Calculated properties

- Na₂HgSe₄ [I4̄2d, no. 122]: DFT-r2SCAN cell volume V (28 atoms) 730.8 Å³
- Rb₂CsKAg₄Se₄ [C2/m, no. 12]: DFT-HSE06 cell volume V 734.2 Å³, number of formula units Z 2
- BaLaInO4 [I4mm]: SevenNet-0 (machine-learned potential) cell volume V 230.0 Å³, number of atoms in the cell 14
- SrAs [Immm, no. 71]: PET-OMat-S (machine-learned potential) cell volume V 266.4 Å³, number of formula units Z 4, volume per atom 33.30 Å³
- lanthanum(III) fluoride [Fm3̄m, no. 225]: DFT-r2SCAN cell volume V 197.0 Å³, number of atoms in the cell 16
- K₂NpF₆ [P6̄2m, no. 189]: DFT-r2SCAN cell volume V (Z = 1) 136.6 Å³
- Sc₄Ir [P1̄, no. 2]: PET-OMat-S (machine-learned potential) cell volume V 107.9 Å³, number of formula units Z 1, volume per atom 21.58 Å³
- Cs₂CdSn₄ [Imm2, no. 44]: r²SCAN+rVV10 cell volume V 654.4 Å³, number of atoms in the cell 14